Computed values

We ran DD-RSH-CAM on Hf on Ca's site in Ca2HfO4 (Pbam) (remark: further charges may be stable) and found that its (2+/1+) double donor level above the valence band is 6.03 eV and its (2+/1+) double donor level below the conduction band is 0.96 eV.

We ran r2SCAN on Au3P11 (Cm, monoclinic) and found that its average electron effective mass is 0.53 m_0.